Simulation summary

crystal  symmetry  functional  surface energy of the lowest termination of the easiest face at the C-rich limit [J/m²]  work function of the lowest termination of the easiest face at the C-rich limit [eV]
Hf₄PbC₃  P6₃/mmc, no. 194  r2SCAN  0.47  4.81